Computed values

r2SCAN shifted to the HSE06 gap + SOC predicts that CaCsICl2 (P4/mmm) has a refractive index at long wavelengths of 1.72, an electronic permittivity of 2.97, a refractive index at 589 nm of 1.75, a birefringence at long wavelengths of 0.023, a birefringence at 589 nm of 0.028 and a Abbe number of 36.
harmonic phonons (r2SCAN, with PBEsol+U's Born charges) gives Cu3Sr2O5 (Cmmm) a zero-point energy by r2SCAN of 52.0 meV per atom, a top of the phonon spectrum by r2SCAN of 633 cm⁻¹, a lowest phonon among the waves that double the cell (negative if imaginary) by r2SCAN of 27 cm⁻¹, a ratio of the lowest phonon gap's upper edge to its lower (1 if there is no gap) by r2SCAN of 1 and a harmonic heat capacity per volume at 298 K by r2SCAN of 2.647 MJ/(m³·K).
r²SCAN predicts that the Ir2Si–Si(110) interface, with Ge segregation has an interface energy of -0.22 J/m².
r²SCAN gives MoScO4 (C2/m) a calculated least direct gap of 1.01 eV.
r2SCAN+rVV10 gives TiTaBi (P4/nmm) a bulk modulus of 62 GPa.
r²SCAN gives ScSrSi4 (Pbam) a resistivity times mean free path along worst axis of 35.6 ×10⁻¹⁶ Ω m².
MS1 gives SnAlNaTe4 (I-4) a volume of 38.3 Å³ per atom.
r²SCAN predicts that RuMgO4F (C2/m) has a calculated band gap of 0.00 eV.
r2SCAN+rVV10 predicts that an I4/mmm SnF4(001)/I41/amd YPO4(110) stack has a work of separation of 0.599 J/m², a shortest distance across of 2.04 Å and an interface dipole of 1.51 eV.
r2SCAN+rVV10 with HSE06 band edges predicts that the Pmmn Cu3Al(100)/P-3m1 La2O3(0001) contact (remark: this method failed a lab check: a barrier's change between two metals on one substrate) has an electron barrier of 2.02 eV and a hole barrier of 3.25 eV.
r2SCAN+U predicts that SrMnO4B (Pnma) has a bulk modulus of 114 GPa.
r2SCAN+U predicts that MnTiO3 (Pnma) has a mean Bader charge (Mn) of 1.55 e, a mean Bader charge (Ti) of 2.39 e and a mean Bader charge (O) of -1.31 e.
r²SCAN gives WCoPt (Imm2) a net moment of 0.00 μB per atom.
rev-vdW-DF2 gives SnNbS2Se2 (P-3m1) an energy of formation of -0.66 eV per atom.
r²SCAN predicts that Au4Li15 (I-43d) has a volume of 16.4 Å³ per atom.
r²SCAN predicts that Pt2NiRh21 (Immm) has a lattice constant a of 5.383 Å, a lattice constant b of 7.599 Å, a lattice constant c of 16.14 Å, a density of 13.13 g/cm³ and a mean distance to the nearest neighbour of 2.668 Å.
HSE06 + SOC gives Ca2Sb (I4/mmm) a undoped conductivity over relaxation time (300 K) of 0.00097 ×10¹⁸ per Ω m s, a undoped conductivity over relaxation time (600 K) of 0.16 ×10¹⁸ per Ω m s and a undoped conductivity over relaxation time (900 K) of 1.1 ×10¹⁸ per Ω m s.
r²SCAN gives RhSc2B6 (Pbam) a shear modulus of 182 GPa and a Young's modulus of 429 GPa.
r²SCAN gives RuPuBa2O6 (Fm-3m) a magnetisation of 0.16 T and a spin polarisation at Fermi level of 100 %.
r2SCAN+rVV10 predicts that Zr5O2N4I4 (P-3m1) has a bulk modulus of 58 GPa.
r²SCAN predicts that Ga4Zn3MgLa2 (P-4m2) has a resistivity times mean free path along worst axis of 24.3 ×10⁻¹⁶ Ω m².
r2SCAN + SOC predicts that conduction electrons in SrGeO4H2 (I-42d) has a Seebeck coefficient at 900 K (doping 1e+18 per cm³) of -529 μV/K, a Seebeck coefficient at 900 K (doping 1e+19 per cm³) of -332 μV/K and a Seebeck coefficient at 900 K (doping 1e+20 per cm³) of -151 μV/K.
r2SCAN shifted to the HSE06 gap predicts that Mg4CdS5 (P3m1) has a refractive index at long wavelengths of 2.02, an electronic permittivity of 4.09, a refractive index at 589 nm of 2.09, a birefringence at long wavelengths of 0.017, a birefringence at 589 nm of 0.018 and a Abbe number of 20.
r2SCAN+U predicts that MnWO4 (P21/c) has an elastic constant (C11) of 206 GPa, an elastic constant (C12) of 112 GPa, an elastic constant (C13) of 109 GPa, an elastic constant (C22) of 220 GPa, an elastic constant (C23) of 144 GPa and an elastic constant (C33) of 324 GPa.
r²SCAN gives an erbium atom occupying a scandium lattice site in ordered Sc0.2Al0.8N (I-4m2) (sublattice concentration 1/5) (remark: doubtful: the run may have ended in a false, metastable or unconverged electronic or spin state) a substitution energy of 1.53 eV.
HSE06 predicts that TiNiKS3 (P21/m) has a calculated least direct gap of 1.14 eV.
r²SCAN gives GaPt4Sc2Ge (Amm2) an interband ε2 (0.5 eV) of 27, an interband ε2 (0.75 eV) of 17, an interband ε2 (1 eV) of 15, an interband ε2 (1.25 eV) of 19, an interband ε2 (1.5 eV) of 22 and an interband ε2 (2 eV) of 21.
r²SCAN gives Sr3Au9Ge2 (Pnnm) a volume of 21.6 Å³ per atom.
r²SCAN gives Zr on ZnO(0001) an interface energy of -6.87 J/m².
PBEsol predicts that TaAuNi2 (I4/mmm) has a lowest optical phonon at the zone centre (negative if imaginary) of 105.8 cm⁻¹.
r²SCAN predicts that Ga2Fe7Y3 (R-3m) has a resistivity times mean free path along worst axis of 20.1 ×10⁻¹⁶ Ω m² and a spin polarisation of current of 61 %.
r²SCAN gives AlCuDy (P-62m) a field gradient Vzz (Al) of 0.63 ×10²¹ V/m², a field gradient's asymmetry (Al) of 0.05, a quadrupole coupling size (Al) of 2.23 MHz and a highest NQR line (Al) of 0.669 MHz.